Simulation summary

Ga4InP4Sb (space group R3m, no. 160)
functional: r2SCAN
remark: doubtful: the gap is so narrow that the bands may be inverted
electron effective mass: 0.16 m_e

UPb2Rb3S6 (space group C2/m, no. 12)
functional: r²SCAN+rVV10
electron effective mass: 4.20 m_e

Ga5PAs2Sb2 (space group I-4m2, no. 119)
functional: M11-L
electron effective mass: 0.05 m_e

CsRbNaBi (space group P-3m1)
functional: r²SCAN+rVV10
electron effective mass: 0.14 m_e